{"formula": "VRu3Si2", "sg": "P4/mmm", "xc": "DFT (PBEsol)", "density of states within about 0.4 eV of the Fermi level [states/eV per atom]": 0.532, "spin polarisation near the Fermi level [%]": 3.31, "largest spin moment on one atom [μB]": 0.249}
{"formula": "Y4HfN5", "sg": "I4/m", "case": "S substituting for N (next to 2 Hf and 4 Y), 1 in 15", "xc": "r2SCAN+rVV10", "density of states within about 0.4 eV of the Fermi level [states/eV per atom]": 0.163}
{"formula": "Al8Ge", "sg": "I4/mmm", "case": "neutral Al vacancy (next to 11 Al and 1 Ge), 27-atom cell", "xc": "SCAN+rVV10", "remark": "doubtful", "density of states within about 0.4 eV of the Fermi level [states/eV per atom]": 0.400}
{"formula": "SnTe2", "sg": "#186", "case": "I substituting for Te (site 1 of 2), 1/16 substitution", "xc": "optB88-vdW", "remark": "doubtful: it relaxed to a cell whose proportions differ from the given one's by over 8%", "density of states within about 0.4 eV of the Fermi level [states/eV per atom]": 0.644}